{"compound": "Mg4SSeTe2", "space_group": "#12", "method": "r2SCAN", "heat of formation [eV atom⁻¹]": -1.2}
{"compound": "B-Nb2O5", "space_group": "C2/c", "method": "r2SCAN", "heat of formation [eV atom⁻¹]": -2.9, "experimental value": "Nb2O5 (phase not stated): formation enthalpy -1905 kJ/mol (298 K)"}
{"compound": "CdSn4Te5", "space_group": "#79", "method": "r2SCAN", "remark": "doubtful: it includes the strain energy of another functional's geometry", "heat of formation [eV atom⁻¹]": -0.3}
{"compound": "Cr9Mn3S16", "space_group": "#160", "method": "r2SCAN", "heat of formation [eV atom⁻¹]": -1.1}
{"compound": "In2PtPdZr2Mg2", "space_group": "#115", "method": "LDA", "remark": "doubtful: it includes the strain energy of another functional's geometry", "heat of formation [eV atom⁻¹]": -0.5}
{"compound": "FeBO3", "space_group": "Pnma", "method": "r2SCAN+U", "heat of formation [eV atom⁻¹]": -2.2}
{"compound": "Na3TlN4O12", "space_group": "#155", "method": "r2SCAN", "heat of formation [eV atom⁻¹]": -0.9}
{"compound": "AlCu2SrSe4", "space_group": "#121", "method": "r2SCAN", "heat of formation [eV atom⁻¹]": -1.0}